Calculated properties

AmGdBa$_{2}$O$_{6}$ (Fm-3m, #225) by HSE06 hybrid DFT -> calculated electronic band gap 3.4 eV
amorphous Hf$_{0.77}$Ti$_{0.12}$Si$_{0.11}$O$_{x}$ by r2SCAN+rVV10 (remark: a learned potential made the glass) -> mass density 8.017 g cm⁻³, Young's modulus 136.799 GPa, mean cationic coordination number ⟨CN⟩ 6.045, mean bond length 2.053 angstrom, formation energy E$_{f}$ -3.584 eV/atom
tetragonal SmSF(001) covered by bcc K(100) by r2SCAN+rVV10 (remark: this method failed a lab check: work of separation) -> ideal work of separation (W$_{sep}$) 0.497 J m⁻²
BaCu3 (Pmmn) by r2SCAN meta-GGA -> mean atomic volume 21 A^3/atom
ordered Cd$_{0.5}$Zn$_{0.5}$Se (P3m1, #156), interstitial hydrogen ($\mathrm{H_{i}}$) by DD-RSH-CAM -> ε(+1/−1) − E$_{v}$ 1.92 eV, E$_{c}$ − ε(+1/−1) 0.39 eV
ordered Mg$_{0.25}$Cd$_{0.75}$Se (P-43m, #215) by r2SCAN with spin–orbit coupling -> intrinsic Seebeck coefficient at 900 K -608 μV K⁻¹
Ba4OBr6 (P63mc), holes by r2SCAN with spin–orbit coupling (remark: The holes are so heavy that they may hop rather than move in bands, which the calculation assumes) -> Seebeck coefficient at 900 K and a carrier concentration of 1e+18 cm⁻³ 809 μV K⁻¹, Seebeck coefficient at 900 K and a carrier concentration of 1e+19 cm⁻³ 610 μV K⁻¹, Seebeck coefficient at 900 K and a carrier concentration of 1e+20 cm⁻³ 412 μV K⁻¹, Seebeck coefficient at 900 K and a carrier concentration of 1e+21 cm⁻³ 210 μV K⁻¹
ytterbium digermanate pyrochlore by r2SCAN shifted to the HSE06 gap -> long-wavelength index of refraction 1.88, electronic contribution to the dielectric constant 3.52, index of refraction at 589 nm 1.90, constringence 59, direct absorption onset at α = 1 μm⁻¹ 4.81 eV, calculated optical absorption onset relative to E$_{g}$ 0.23 eV
InMg$_{2}$AgS$_{4}$ (Cm, #8) by r2SCAN meta-GGA -> elastic constant C$_{44}$ 16.0 GPa, elastic constant C$_{55}$ 18.0 GPa, elastic constant C$_{66}$ 15.3 GPa, elastic constant C$_{15}$ 4.3 GPa, elastic constant C$_{25}$ -0.9 GPa, elastic constant C$_{35}$ 0.5 GPa
C11H10BrF3N2O3S (P-1) by r2SCAN with spin–orbit coupling -> valence-band spin splitting 0.00 meV, α (VB spin splitting) 0.00 eV Å, spin splitting Δ$_{CB}$ 0.00 meV, conduction-band spin-splitting coefficient α 0.00 eV Å
BeK$_{2}$GeTe$_{4}$ (I-4, #82), (001) biaxial strain, ε$_{∥}$ = +3%, ε$_{⊥}$ = 0 by DFT (PBEsol) -> static dielectric constant 17
rhombohedral caesium lead fluoride by r2SCAN meta-GGA (remark: signs depend on the cell's orientation) -> electrooptic constant r$_{51}$ 5.10 pm/V, electrooptic constant r$_{22}$ 5.00 pm/V, electrooptic constant r$_{13}$ 5.00 pm/V, electrooptic constant r$_{33}$ 3.66 pm/V
boron thiophosphate (I222, #23) by r2SCAN+rVV10 and r2SCAN -> frequency of the strongest Raman-active phonon 459 cm^-1, percentage of the total Raman spectral area in the strongest line 47, scattering efficiency of the strongest Raman-active phonon 1100 ×10⁻⁹ per cm per sr, differential Raman cross section per unit volume summed over all lines 2300 ×10⁻⁹ per cm per sr, average high-frequency dielectric constant ε$_{∞}$ 4.40
Ba4InSbO8 (Cmmm), holes by r2SCAN with spin–orbit coupling -> Seebeck coefficient at 900 K and a carrier concentration of 1e+18 cm⁻³ 855 μV K⁻¹, Seebeck coefficient at 900 K and a carrier concentration of 1e+19 cm⁻³ 657 μV K⁻¹, Seebeck coefficient at 900 K and a carrier concentration of 1e+20 cm⁻³ 458 μV K⁻¹, Seebeck coefficient at 900 K and a carrier concentration of 1e+21 cm⁻³ 263 μV K⁻¹
Rh2ZnPdBi8 (I4/mmm) by PET-OMat-S (machine-learned potential) -> heat of formation -0.1 eV/atom
GeSiSe$_{3}$ (P-31m, #162), at a temperature of 300 K by r2SCAN+rVV10 -> v$_{median}$ of heat carriers along the axis of smallest κ 1.5 km s⁻¹, median relaxation time of heat-carrying phonons along the lowest-κ direction 29 ps
Ir$_{4}$CoV$_{5}$ (P4/mmm, #123) by r2SCAN meta-GGA -> magnetic moment on the cobalt atom 1.54 Bohr magnetons
ZnCa$_{2}$Ge (Fm-3m, #225) by r2SCAN meta-GGA -> B$_{0}$ 43 GPa
ZnSbF5 (C2/c) by r2SCAN shifted to the HSE06 gap -> refractive index along the b axis at 589 nm 1.60, index of refraction at 23° to the a-axis for a wavelength of 589 nm 1.64, RI at 589 nm (43° from the c axis) 1.67
TaSrBa$_{2}$O$_{6}$ (P2$_{1}$/c, #14) by r2SCAN meta-GGA -> logarithmic volume derivative of the magnetic moment 0.27, bulk modulus under hydrostatic loading 103 GPa
IrRu$_{3}$Bi$_{4}$O$_{14}$ (R-3m, #166) by r2SCAN meta-GGA -> magnetic moment per atom 0.0 Bohr magnetons per atom
Al$_{3}$InAs$_{3}$P (Amm2, #38) by DFT (PBEsol) -> m$_{e}$* 0.32 m0
BeO (P42/mnm), C on O's site by r2SCAN with HSE06 band edges -> E$_{ZPL}$ (electron capture, initial charge 0) 4.77 eV, relaxation energy E$_{rel}$ (electron capture, initial charge 0) 1.31 eV, average phonon energy for electron capture in charge state 0 112 meV, lower-bound Huang-Rhys factor for capture of an electron by the defect with charge 0 11.7, classical activation energy for non-radiative electron capture by a centre of charge 0 2.29 eV, luminescence band maximum for radiative capture of an electron by the defect with charge 0 3.46 eV
P63/mmc InSe(0001) on P2/c MgWO4(010) by r2SCAN+rVV10 -> ideal work of separation (W$_{sep}$) 0.29 J m⁻², shortest nearest-neighbor distance across the interface 3.14 angstrom, interface dipole 0.00 eV